DFT results

| Compound | Case | Theory | He binding energy (one added atom) [eV] | Relaxation volume of one He interstitial [Å^3] | M_tot(host cell + one He atom) − M_tot(host cell) [μ_B] |
|---|---|---|---|---|---|
| tetragonal gadolinium molybdate | interstitial helium atom | r²SCAN | 0.00 | 0.4 | 0.00 |